Simulation summary

cubic PbZrO₃ was studied in PBE0, of the electrons alone, at long wavelengths, where its birefringence equals 0.000 and its refractive index equals 2.382. Experimentally, PbZrO3 (Pbam) has a refractive index of 2.2 (at 589 nm, greatest principal value). ScGaO3 [P63cm] was studied in r2SCAN, of the electrons alone, at long wavelengths, where its birefringence equals 0.016 and its refractive index equals 2.041. Within HSE06, on the structure from r2SCAN+U, of the electrons alone, at long wavelengths, Ni2V2O7 [P21/c] is found to have a birefringence of 0.124 and a refractive index of 2.110. SnWO4 [Pna21] was studied in r2SCAN, of the electrons alone, at long wavelengths, where its birefringence equals 0.246 and its refractive index equals 2.526. hexagonal La₂O₂S [P3̄m1] was studied in r2SCAN, of the electrons alone, at long wavelengths, where its birefringence equals 0.016 and its refractive index equals 2.207. Measurements on La2O2S (P-3m1) find a refractive index of 2.2 (hexagonal, single crystal).